According to r2SCAN+rVV10, rhombohedral MoTe (R-3m, No. 166) has a formation energy of 0.27 eV per atom.
According to r2SCAN, Y2Au3Si (Fmmm) has a field gradient Vzz (Si) of 1.24 ×10²¹ V/m² and a field gradient's asymmetry (Si) of 0.17.
At the r2SCAN level, monoclinic La3Y7 (C2/m, No. 12) shows a nearest neighbours (Y–Y) of 3.31 Å and a nearest neighbours (La–Y) of 3.45 Å.
According to r2SCAN with HSE06 band edges, C incorporated on the Sb sublattice in tetragonal Ti2FePtSb2 (I-42d, No. 122) (remark: further charges may be stable) has a transition level above valence band (+2/+1) of 0.47 eV, a transition level below conduction band (+2/+1) of 1.13 eV, a transition level above valence band (+1/-1) of 0.70 eV and a transition level below conduction band (+1/-1) of 0.90 eV.
At the r2SCAN+rVV10 level, Cs2TiTeSe2 (Cmcm) shows an electrons per atom (filled shells, Te 5p) of 4.9, a band centre from the valence band top (filled shells, Te 5p) of -1.10 eV, an electrons per atom (filled shells, Se 4p) of 4.8 and a band centre from the valence band top (filled shells, Se 4p) of -2.02 eV.
At the optB86b-vdW level, triclinic KRu11O44(IO3) (P1, No. 1) (remark: with spin-orbit coupling) shows an energy above competing phases of 41 meV/atom.
According to r2SCAN with HSE06 band edges, F on Se's site in chalcopyrite AgGaSe2 (I-42d) has a transition level above valence band (+1/-1) of 1.12 eV and a transition level below conduction band (+1/-1) of 0.28 eV.
At the r2SCAN+rVV10 level, trigonal GaSiIO6 (P312, No. 149) shows a hole mass (harmonic mean over directions) of 0.868 m_e.
At the SOGGA level, a neutral Hf vacancy (15-fold site) in monoclinic Hf2RuSi2 (C2/m, No. 12) (cell size N_atoms = 30) shows a density of states within about 0.4 eV of the Fermi level of 0.517 states/eV per atom.
According to r2SCAN, monoclinic barium pyroborate (Ba2B2O5) (P21/c, No. 14) has an energy above hull of 11 meV/atom, a cohesive energy of 6.37 eV/atom and a density of 4.43 g/cm³.
According to r2SCAN+rVV10, trigonal CdZrBr6 (P-31c, No. 163) has a mean Bader basin volume (Cd) of 16.7 Å³, a mean Bader basin volume (Zr) of 12.7 Å³ and a mean Bader basin volume (Br) of 36.2 Å³.
According to r2SCAN+rVV10, monoclinic La6GeSe2S3 (C2/m, No. 12) has a band centre from the Fermi level (filled shells, Ge 4p) of -1.48 eV, an electrons per atom (filled shells, Se 4p) of 4.5, a band centre from the Fermi level (filled shells, Se 4p) of -4.25 eV, an electrons per atom (filled shells, S 3p) of 4.5 and a band centre from the Fermi level (filled shells, S 3p) of -4.57 eV.
According to r2SCAN+U, Ni3VSb2(PO4)6 (R3) has a field gradient Vzz (V) of -0.128 ×10²¹ V/m², a field gradient's asymmetry (V) of 0.00, a quadrupole coupling size (V) of 0.161 MHz and a highest NQR line (V) of 0.034 MHz.
According to HSE06, orthorhombic Tl2CuBr3Cl (Immm, No. 71) has a sizes of the largest moments within atomic spheres (Cu) of 0.59 μB.
According to HSE06 + SOC, the junction between Zn0.25Cd0.75S0.5Se0.5 and Hg0.125Mg0.875S0.3125Se0.6875 (substrate: InP(001)) has an electron barrier from the first layer into the second of 0.578 eV, a hole barrier from the first layer into the second of 0.361 eV, a calculated first layer's gap of 1.846 eV and a calculated second layer's gap of 2.784 eV.
At the HSE06+D3(BJ) level, triclinic Al2SnSi3O11 (P1, No. 1) shows a calculated band gap of 4.37 eV.